orthorhombic Li₂ZnBr₂Cl₂ (space group Cmm2) by HSE (remark: doubtful: it includes the strain energy of another functional's geometry) → Li₂ZnBr₄–Li₂ZnCl₄ mixing energy (P4̄2m endmembers as reference) 0.541 meV atom⁻¹